Simulation summary

HfSe3 (space group P21/m) by r2SCAN+D3 → cell volume (8 atoms) 188.5 Å³, volume per atom 23.56 Å³
AgSbTe2 (space group Amm2) by SevenNet-l3i5 (machine-learned potential) → volume of the unit cell (Z = 2) 230.0 Å³
tetragonal Y2AuCu (space group P4/mmm) by r2SCAN+D3(BJ)-ATM → unit-cell volume 87.01 Å³, number of atoms in the cell 4, volume per atom 21.75 Å³
MoO3-II by vdW-DF-cx → unit cell volume 103.6 Å³, number of atoms in the cell 8, volume per atom 12.95 Å³
orthorhombic YGa3Al2N6 (space group C222) by PET-OMAD-S (machine-learned potential) → volume of the unit cell 288.4 Å³, number of atoms in the cell 24
MgCdZn2O4 (space group Pm) by DFT-PBEsol → unit cell volume 107.6 Å³, number of formula units Z 1
tetragonal VSb2 (space group I4/mcm) by DFT (LDA) → volume of the unit cell 228.6 Å³, number of formula units Z 4
monoclinic CdZnO2 (space group C2/m) by DFT (r2SCAN) → cell volume V 91.35 Å³, number of formula units Z 2, volume per atom 11.42 Å³
SrCrHO2 (space group Ama2) by DFT (r2SCAN) → cell volume (Z = 8) 468.0 Å³
YInN2 (space group C2/m) by DFT-PBEsol → unit cell volume (Z = 6) 323.3 Å³
BeHF (space group I212121) by PET-MAD-S 1.6 (machine-learned potential) → unit cell volume 126.5 Å³, number of formula units Z 4
hexagonal CoPdSi (space group P-62m) by DFT (r2SCAN) → conventional cell volume 113.9 Å³, number of atoms in the cell 9